DFT results

Crystal; Space group; System; Theory; Volume per atom [Å3/atom]
ScNbxTa1−xO4 (x = 0.75); No. 13; chemically disordered alloy; DFT-r2SCAN; 12